With PBEsol+SOC, we obtain for Ta2Nb3Mo2 in R-3m a temperature coefficient of resistance (TCR) at 300 K of 0.37 % per K, a resistivity ρ at T = 77 K of 2.2 μΩ·cm, a ρ$_{wire}$ (8 nm, 300 K, best of three axes) of 23 μΩ·cm, a current-weighted electron mean free path at 300 K of 5.3 nm, a τ$_{Drude}$ (300 K) of 7.8 fs and an electron thermal conductivity k$_e$ at 300 K (WF law) of 48 W m⁻¹ K⁻¹.